DFT results

Within DFT (r2SCAN), Ni6TiGe in P4/mmm is found to have a formation enthalpy of -0.4 eV atom⁻¹.